DFT results

CdInPS (space group R3m, #160)
functional: HSE06+D3
theoretical VBM–CBM gap: 1.7 eV

RbGa3S5 (space group P21/c, #14)
functional: HSE06
theoretical VBM–CBM gap: 4.0 eV

LiLu2RuO6 (space group P21/c, #14), -0.8% [010] uniaxial strain
functional: HSE06
theoretical VBM–CBM gap: 2.2 eV

Ti3Cu2Al (space group P4/mmm, #123)
functional: TM
theoretical VBM–CBM gap: 0.0 eV

YTaO4 (space group Cmc21, #36)
functional: HSE06
theoretical VBM–CBM gap: 5.2 eV
experiment: YTaO4 (phase not stated): optical gap = 5.0 eV (luminescence excitation spectrum)

Y3In3TiS8 (space group R-3m, #166)
functional: HSE06
theoretical VBM–CBM gap: 0.3 eV

Li11TiP5 (space group Cm, #8)
functional: r2SCAN
theoretical VBM–CBM gap: 0.8 eV

Y8Si5C (space group I-4, #82), (001) plane strained biaxially by +2.4%
functional: WC
theoretical VBM–CBM gap: 0.0 eV

Ca3YTe4 (space group Cmmm, #65)
functional: r2SCAN+rVV10
theoretical VBM–CBM gap: 0.0 eV

Sb2SiO5 (space group P21, #4)
functional: HSEsol
theoretical VBM–CBM gap: 4.4 eV

HfZrTiPtS8 (space group P2/m, #10)
functional: GFN1-xTB (tight binding)
theoretical VBM–CBM gap: 0.3 eV

zinc-blende InSb (space group F-43m), on the r2SCAN+rVV10 structure
functional: G0W0@r2SCAN
theoretical VBM–CBM gap: 0.2 eV
experiment: band gap = 0.17 eV (zincblende, 300 K)

ZrFeRhIn (space group F-43m, #216)
functional: r2SCAN
theoretical VBM–CBM gap: 0.0 eV

La3Ag2In (space group P-3m1, #164)
functional: r2SCAN
theoretical VBM–CBM gap: 0.0 eV

Na5CuSbAs (space group R3m, #160)
functional: HSE06
theoretical VBM–CBM gap: 0.9 eV

In2N (space group R-3m, #166), same cell size and shape as Sc2N
functional: HSE06+D3(BJ)
theoretical VBM–CBM gap: 0.0 eV